First-principles data

- W3TiC4 (Cmm2): revTPSS cell volume V (Z = 2) 165.5 Å³
- CdSb2Po2I4 (P3m1): HSE06+D3 cell volume V 311.9 Å³, number of formula units Z 1
- IrSrLi₂ (R3̄m): DFT (r2SCAN) cell volume V (hexagonal axes) 237.6 Å³, number of atoms in the cell 12
- BiCs₃Br₆ (Fm3̄m): r2SCAN+D4 cell volume V 1892 Å³, number of atoms in the cell 40
- Hf5Ta (P-62m): DFT (r2SCAN) cell volume V (Z = 1) 129.6 Å³
- IrFe₅ (P4/mmm): MACE-MPA-0 (machine-learned potential) cell volume V 74.40 Å³, number of formula units Z 1
- MoTaB (Cmcm): DFT (PBEsol) cell volume V (Z = 4) 151.0 Å³
- Ga₂LaCaSi₂ (P3̄m1): DFT (r2SCAN) cell volume V 132.6 Å³, number of atoms in the cell 6